DFT results

Within PET-MAD-S 1.6 (machine-learned potential), Ru3TaSi2 (P4/mmm, No. 123) is found to have a conventional cell volume of 80.57 Å³ and a number of formula units Z of 1.
Al4Ru2TaTi (P4mm, No. 99) was studied in PET-OMat-S (machine-learned potential), where its conventional cell volume equals 127.2 Å³ and its number of formula units Z equals 1.
Rb2HgPdF6 (I4/m) was studied in r²SCAN, where its conventional cell volume (Z = 2) equals 358.6 Å³.
Al2Pt2Rh (Cmmm, No. 65) was studied in r²SCAN, where its conventional cell volume equals 144.5 Å³, its number of formula units Z equals 2 and its volume per atom equals 14.45 Å³.
Within SCAN, germanium is found to have a conventional cell volume of 183.7 Å³ and a number of atoms in the cell of 8.
Cs2PtZn (P-3m1) was studied in r²SCAN+rVV10, where its conventional cell volume (Z = 1) equals 147.4 Å³.
Within vdW-DF3-opt2, Hf3Te2 (I4/mmm, No. 139) is found to have a conventional cell volume of 243.6 Å³ and a number of atoms in the cell of 10.
BaLi2SiTe4 (I-42m, No. 121) was studied in HSE06, where its conventional cell volume equals 506.1 Å³, its number of formula units Z equals 2 and its volume per atom equals 31.63 Å³.
Within GFN1-xTB (tight binding), Al4Ga2P5As (Cm, No. 8) is found to have a conventional cell volume of 523.2 Å³ and a number of formula units Z of 2.
PdNi3Si2 (P4mm) was studied in HSE06, where its conventional cell volume (6 atoms) equals 71.08 Å³.
Within r²SCAN, Rh2CrTe4 (C2/m, No. 12) is found to have a conventional cell volume of 326.9 Å³ and a number of atoms in the cell of 14.
carlinite (dithallium sulfide) was studied in B3LYP, where its conventional cell volume (hexagonal axes, 81 atoms) equals 3272 Å³.
PdLaP (P63/mmc, No. 194) was studied in PBE, where its conventional cell volume (Z = 2) equals 127.5 Å³.
Within r²SCAN, potassium auride oxide (Pm-3m, No. 221) is found to have a conventional cell volume (5 atoms) of 142.6 Å³.
RhLiK2Br6 (P-3m1, No. 164) was studied in r²SCAN+rVV10, where its conventional cell volume equals 282.6 Å³, its number of atoms in the cell equals 10 and its volume per atom equals 28.26 Å³.
Nb2Ru (I4/mcm) was studied in HISS, where its conventional cell volume equals 203.5 Å³, its number of atoms in the cell equals 12 and its volume per atom equals 16.96 Å³.